DFT results

According to r²SCAN, ILa5Pb3 [P63/mcm, No. 193] has an ωp of 1.43 eV, a square root of the mean-square Fermi velocity of 2.40 ×10⁵ m/s, a figure of merit ρ0λ of 61.7 ×10⁻¹⁶ Ω m², a ħω_p,min of 1.17 eV, a maximum plasma energy ħω_p of 1.85 eV and a product of resistivity and electron mean free path along the most favourable axis of 37.4 ×10⁻¹⁶ Ω m².